Calculated properties

Zr0.61Si0.39O2 glass was studied in r2SCAN+rVV10 (remark: a learned potential made the glass), where its phonon contribution to the entropy at 300 K equals 2.06 k_B per atom and its zero-point energy equals 82.0 meV atom⁻¹.
Within r²SCAN, Ta14NbMo (Cmmm, #65) is found to have a convex hull distance ΔE_hull of 15 meV atom⁻¹, a cohesive energy per atom of 7.74 eV/atom, a DOS at E_F of 1.13 per eV per atom, a bare electronic specific heat coefficient γ of 42.6 mJ/(mol K²), a density of 15.81 g/cm3 and a SOC-corrected formation energy of -0.025 eV/atom.
Within r²SCAN, LaFe2Ga8 (Pbam, #55) is found to have a convex hull distance ΔE_hull of 14 meV atom⁻¹, a cohesive energy per atom of 3.57 eV/atom, a DOS at E_F of 0.21 per eV per atom, a bare electronic specific heat coefficient γ of 5.5 mJ/(mol K²) and a density of 7.34 g/cm3.
Within r²SCAN, CaY2Si2 (P4/mbm) is found to have a convex hull distance ΔE_hull of 31 meV atom⁻¹, a cohesive energy per atom of 4.65 eV/atom, a DOS at E_F of 0.34 per eV per atom, a bare electronic specific heat coefficient γ of 4.05 mJ/(mol K²) and a density of 3.76 g/cm3.